Computed values

- tetragonal Pt<sub>5</sub>Ni<sub>4</sub>Cu (P4/mmm): r2SCAN+rVV10 (remark: another spin order may be lower) magnetic moment 5.31 μB/formula unit
- orthorhombic BaNiTe<sub>3</sub> (Pnma): r²SCAN magnetic moment 0.00 μB/formula unit
- orthorhombic VFeCoAg (Pmmm): GGA-PBEsol (remark: doubtful; another spin order may be lower) magnetic moment 0.93 μB per formula unit
- trigonal MnTeS (P3m1): r2SCAN+rVV10 magnetic moment 3.1 μB per formula unit
- tetragonal Ti<sub>2</sub>Fe<sub>2</sub>RhPdAl<sub>2</sub> (P-4m2): rVV10 total magnetic moment per formula unit 0.23 μB
- Be2SnP2Se (I-4m2): r²SCAN magnetic moment 0.00 μB/formula unit
- SnP2S (Pmn21): r2SCAN+rVV10 magnetic moment 0.00 μB/formula unit
- monoclinic Fe<sub>2</sub>Co<sub>3</sub> (C2/m): GGA-PBEsol magnetic moment 9.66 μB/formula unit
- VPtSe2Te2 (P2/m, monoclinic): r2SCAN+rVV10 (remark: another spin order may be lower) net magnetic moment 1.56 μB/formula unit
- NiPtCrO6 (P-31c): r2SCAN+U magnetic moment 2.00 μB per formula unit
- trigonal Sn<sub>3</sub>GeSe<sub>8</sub> (P-3m1): r2SCAN+rVV10 net magnetisation 0.00 μB per formula unit
- trigonal CaIr<sub>2</sub>P<sub>2</sub> (P3<sub>2</sub>21): GGA-PBE net moment 0.00 μB/formula unit
- Sr3GeO5 (P4/ncc): r²SCAN magnetic moment 0.00 μB per formula unit
- orthorhombic CoNi<sub>2</sub> (Pnma): r²SCAN net magnetic moment 3.38 μB/formula unit
- rhombohedral CdCr<sub>2</sub>O<sub>7</sub> (R-3c): r2SCAN+U magnetic moment 0.00 μB per formula unit
- orthorhombic YCoGe<sub>2</sub>O<sub>7</sub> (Cmme): r²SCAN magnetic moment 0.00 μB/formula unit
- orthorhombic MnFe<sub>6</sub>Pt (Pmm2): r²SCAN (remark: another spin order may be lower) magnetic moment per formula unit 19.54 μB
- tetragonal Li<sub>2</sub>Hg<sub>2</sub>Te<sub>3</sub> (I-4m2): r2SCAN+rVV10 total magnetic moment 0.00 μB/formula unit
- SrPdGe3 (I4mm): r2SCAN+rVV10 total magnetic moment 0.00 μB per formula unit
- rhombohedral SrCu<sub>2</sub>Be (R-3m): r²SCAN magnetic moment 0.00 μB per formula unit
- rhombohedral potassium hexafluoroosmate(V) (R-3): r2SCAN+SOC (remark: other calculations of this phase find no net moment) total spin moment 2.92 μB/formula unit
- orthorhombic FeSO<sub>4</sub>·2H<sub>2</sub>O (Pccn): r2SCAN+U net moment 0.00 μB/formula unit
- Tl2CrO2F (P-3m1): r²SCAN (remark: another spin order may be lower) magnetic moment 2.99 μB/formula unit
- monoclinic Zn<sub>2</sub>Sc<sub>2</sub>O<sub>5</sub> (C2/c): r²SCAN total spin moment 0.00 μB per formula unit